Calculated properties

r²SCAN run on Cu3Fe5S9 (space group P1, triclinic) finished: magnetic moment per atom = 0.0 μB/atom
r2SCAN+U run on CoNi3O4 (space group Pm-3m, cubic) finished: magnetic moment per atom = 0.0 μB/atom
GGA-PBEsol run on Y2CuO4 (space group Cmce) finished: magnetic moment per atom = 0.0 μB/atom
GGA-PBE run on AlKSSe (space group Pna2_1, orthorhombic) finished: magnetic moment per atom = 0.0 μB/atom
r2SCAN+rVV10 run on CrP2S6V (space group C2, monoclinic) (remark: the magnetic order is undecided) finished: magnetic moment per atom = 0.0 μB/atom
r²SCAN run on AuCu2S4V (space group P-42m, tetragonal) finished: magnetic moment per atom = 0.0 μB/atom
rev-vdW-DF2 run on Lu2ZrO4I2 (space group I4/mmm) finished: magnetic moment per atom = 0.0 μB/atom
r2SCAN+rVV10 run on AcBaTe2 (space group R-3m, rhombohedral) finished: magnetic moment per atom = 0.0 μB/atom
r²SCAN run on SrHg2F6 (space group Immm) finished: magnetic moment per atom = 0.0 μB/atom
r2SCAN+rVV10 run on CsCuHgSe2 (space group Cccm, orthorhombic) finished: magnetic moment per atom = 0.0 μB/atom
r²SCAN run on AgGePt4 (space group P-1, triclinic) finished: magnetic moment per atom = 0.0 μB/atom
HSE run on Lu2GeO5 (space group Cmc21) finished: magnetic moment per atom = 0.0 μB/atom
r²SCAN run on cubic double perovskite Ba2BiLuO6 finished: magnetic moment per atom = 0.0 μB/atom
r2SCAN+rVV10 run on O6OsPb2Sc (space group C2/m, monoclinic) finished: magnetic moment per atom = 0.0 μB/atom
r2SCAN+rVV10 run on Bi5HfLa3 (space group P6_3/mcm, hexagonal) finished: magnetic moment per atom = 0.0 μB/atom
GGA-PBE run on strontium yttrium oxide (space group Cmcm, orthorhombic) finished: magnetic moment per atom = 0.0 μB/atom